First-principles data

At the r2SCAN level, lithium thallium molybdenum oxide (LiTl3Mo2O8) (space group P6_3mc, #186) shows a cell volume of 493.1 Å³ and a number of formula units Z of 2. According to r2SCAN+rVV10, C5H12BrNO (space group P2_1/m, #11) has a cell volume of 379.6 Å³ and a number of atoms in the cell of 40. According to PBE+D3(BJ), ordered W0.75Mo0.25STe (space group Pm, #6) has a cell volume (12 atoms) of 255.8 Å³ and a volume per atom of 21.32 Å³. At the r2SCAN level, BaGeCO (space group P3m1, #156) shows a cell volume of 82.74 Å³ and a number of formula units Z of 1. At the MS1 level, Y6Lu2O (space group Fm-3m) shows a cell volume of 1008 Å³, a number of formula units Z of 4 and a volume per atom of 27.99 Å³. At the r2SCAN+U level, CaCoS2O8 (space group C2/m, #12) shows a cell volume (24 atoms) of 296.9 Å³. According to PBEsol, vanadium molybdenum hydride (VMoH) (space group Cm, #8) has a cell volume (Z = 2) of 61.54 Å³. According to LDA, Ga2ZnSeS3 (space group Cm, #8) has a cell volume (Z = 2) of 285.7 Å³ and a volume per atom of 20.41 Å³.